## ordered Ga0.2Al0.8N (space group I-4)
PBEsol results
ε(0): 8.8

## BeZn2STeSe (space group C2)
r2SCAN results
ε(0): 9.6